MnB₄ (manganese tetraboride) [Immm, no. 71] by r2SCAN -> energy above hull 12 meV/atom, cohesive energy 5.82 eV/atom, states at Fermi level 0.06 per eV per atom, unenhanced Sommerfeld coefficient 0.70 mJ/(mol K²), density 4.48 g/cm³; vs expt.: MnB4 (monoclinic): density = 4.45 g/cm³ (theoretical density from lattice)
KAcAu2As2 [P-3m1] by r2SCAN+rVV10 -> energy above hull 0.0 meV/atom, cohesive energy 3.97 eV/atom, states at Fermi level 0.05 per eV per atom, unenhanced Sommerfeld coefficient 0.72 mJ/(mol K²), density 8.62 g/cm³, formation energy with spin-orbit coupling -0.888 eV/atom
KTe₆ [C2/c, no. 15] by r2SCAN+rVV10 -> energy above hull 7 meV/atom, cohesive energy 2.58 eV/atom, states at Fermi level 0.13 per eV per atom, unenhanced Sommerfeld coefficient 2.17 mJ/(mol K²), density 5.51 g/cm³, formation energy with spin-orbit coupling -0.302 eV/atom
Sc₃GeS₂ [P-3m1, no. 164] by r2SCAN -> energy above hull 48 meV/atom, cohesive energy 5.36 eV/atom, states at Fermi level 0.33 per eV per atom, unenhanced Sommerfeld coefficient 4.62 mJ/(mol K²), density 3.98 g/cm³